Calculated properties

## Ba3Ni2F14 (C2/m), element: F, temperature: 800, vacancies: 0
PET-MAD, by classical dynamics results
remark: an upper limit
log10 of the F tracer diffusivity D* (or its upper limit) from 800 K MD simulations of the pristine crystal with a universal ML force field: -8.05 cm²/s
log₁₀ σ_ion of F (value or upper limit, 800 K, perfect crystal, uMLIP-MD): -2.99 S/cm